Computed values

Within DFT (r2SCAN), Cu₂PtZn (space group No. 123) is found to have a modulus of elasticity in shear of 72.7 GPa, an E of 192 GPa, a Poisson's coefficient ν of 0.32, a volumetric mass density of 12.5 g cm⁻³, an inverse volume compressibility of 181 GPa and a universal anisotropy index A^U of 0.67.
Cs2K4Zn2O5 (space group P42/mnm) (no spin) was studied in r2SCAN+rVV10, where its modulus of elasticity in shear equals 7.1 GPa and its E equals 20.3 GPa.
Mo₂TaTi₂ (space group No. 166) was studied in DFT (r2SCAN), where its modulus of elasticity in shear equals 65 GPa and its E equals 175 GPa.
Within DFT (r2SCAN), AlIn₂Pt₂RhZr₃ (space group No. 38) is found to have a modulus of elasticity in shear of 61.5 GPa, an E of 162 GPa, a Poisson's coefficient ν of 0.32, a volumetric mass density of 10.1 g cm⁻³, an inverse volume compressibility of 146 GPa and a universal anisotropy index A^U of 0.80.
Na₄O₅W (space group No. 12) was studied in DFT (r2SCAN), where its modulus of elasticity in shear equals 46 GPa and its E equals 114 GPa.
Cd2OS (space group Cmc21) was studied in DFT (r2SCAN), where its modulus of elasticity in shear equals 15.9 GPa, its E equals 44.7 GPa, its Poisson's coefficient ν equals 0.41, its volumetric mass density equals 5.96 g cm⁻³, its inverse volume compressibility equals 77.2 GPa and its universal anisotropy index A^U equals 2.6.
Within r2SCAN+U, FeO₂₄P₆Sb₃ (space group No. 146) is found to have a modulus of elasticity in shear of 49 GPa and an E of 119 GPa.
Within DFT (r2SCAN), NbRu₅Si₂Zr₂ (space group No. 127) is found to have a modulus of elasticity in shear of 98.4 GPa, an E of 258 GPa, a Poisson's coefficient ν of 0.31, a volumetric mass density of 8.99 g cm⁻³, an inverse volume compressibility of 230 GPa and a universal anisotropy index A^U of 0.73.
Within DFT (r2SCAN), SrMg2Ag2 (space group I4/mmm) is found to have a modulus of elasticity in shear of 15.2 GPa, an E of 40.7 GPa, a Poisson's coefficient ν of 0.34, a volumetric mass density of 4.70 g cm⁻³, an inverse volume compressibility of 43.0 GPa and a universal anisotropy index A^U of 0.53.
Mn₂O₈V₃ (space group No. 12) was studied in r2SCAN+U, where its modulus of elasticity in shear equals 48.4 GPa, its E equals 131 GPa, its Poisson's coefficient ν equals 0.35, its volumetric mass density equals 4.55 g cm⁻³, its inverse volume compressibility equals 147 GPa and its universal anisotropy index A^U equals 2.2.
Within DFT (r2SCAN), GeRu₃Sc₄ (space group No. 166) is found to have a modulus of elasticity in shear of 54.4 GPa, an E of 144 GPa, a Poisson's coefficient ν of 0.33, a volumetric mass density of 6.89 g cm⁻³, an inverse volume compressibility of 139 GPa and a universal anisotropy index A^U of 0.30.
Within DFT (r2SCAN), AlTi₅Zn₄ (space group No. 123) is found to have a modulus of elasticity in shear of 70.9 GPa, an E of 177 GPa, a Poisson's coefficient ν of 0.25, a volumetric mass density of 5.65 g cm⁻³, an inverse volume compressibility of 117 GPa and a universal anisotropy index A^U of 1.1.
BaCu₄FeLa₄O₁₃ (space group No. 83) was studied in r2SCAN+U, where its modulus of elasticity in shear equals 59 GPa and its E equals 156 GPa.
Nb₃S₆Sr (space group No. 193) was studied in DFT (r2SCAN), where its modulus of elasticity in shear equals 39.1 GPa, its E equals 97.9 GPa, its Poisson's coefficient ν equals 0.25, its volumetric mass density equals 4.16 g cm⁻³, its inverse volume compressibility equals 64.0 GPa and its universal anisotropy index A^U equals 0.97.
PdSe₂Te₂ (space group No. 12) was studied in r2SCAN+rVV10, where its modulus of elasticity in shear equals 13.1 GPa, its E equals 35.1 GPa, its Poisson's coefficient ν equals 0.34, its volumetric mass density equals 6.34 g cm⁻³, its inverse volume compressibility equals 33.0 GPa and its universal anisotropy index A^U equals 2.6.
Within DFT (r2SCAN), O₄PdSr₂ (space group No. 55) is found to have a modulus of elasticity in shear of 51.2 GPa, an E of 132 GPa, a Poisson's coefficient ν of 0.29, a volumetric mass density of 5.78 g cm⁻³, an inverse volume compressibility of 105 GPa and a universal anisotropy index A^U of 0.45.
AlO₆SiSr₂ (space group No. 225) was studied in DFT (r2SCAN), where its modulus of elasticity in shear equals 126 GPa and its E equals 312 GPa.
AgNa₂PS₄ (space group No. 4) was studied in DFT (r2SCAN), where its modulus of elasticity in shear equals 12 GPa and its E equals 32 GPa.
Within DFT (r2SCAN), AlCa₃Ge₃ (space group No. 44) is found to have a modulus of elasticity in shear of 36 GPa and an E of 89 GPa.
Nb₃S₆Ti (space group No. 193) was studied in r2SCAN+rVV10, where its modulus of elasticity in shear equals 74 GPa and its E equals 179 GPa.
Within DFT (r2SCAN), AlBaGa (space group No. 129) is found to have a modulus of elasticity in shear of 22.7 GPa, an E of 53.1 GPa, a Poisson's coefficient ν of 0.17, a volumetric mass density of 4.64 g cm⁻³, an inverse volume compressibility of 24.4 GPa and a universal anisotropy index A^U of 1.4.
Al₃ZnZr₁₂ (space group No. 123) was studied in DFT (r2SCAN), where its modulus of elasticity in shear equals 55.5 GPa, its E equals 141 GPa, its Poisson's coefficient ν equals 0.27, its volumetric mass density equals 6.18 g cm⁻³, its inverse volume compressibility equals 101 GPa and its universal anisotropy index A^U equals 0.53.
In₃Li₁₃ (space group No. 227) was studied in DFT (r2SCAN), where its modulus of elasticity in shear equals 18.6 GPa, its E equals 43.9 GPa, its Poisson's coefficient ν equals 0.18, its volumetric mass density equals 2.46 g cm⁻³, its inverse volume compressibility equals 22.8 GPa and its universal anisotropy index A^U equals 1.3.
Within DFT (r2SCAN), Ba₃CaZn₂ (space group No. 99) is found to have a modulus of elasticity in shear of 10.2 GPa, an E of 25.3 GPa, a Poisson's coefficient ν of 0.24, a volumetric mass density of 4.02 g cm⁻³, an inverse volume compressibility of 16.0 GPa and a universal anisotropy index A^U of 0.21.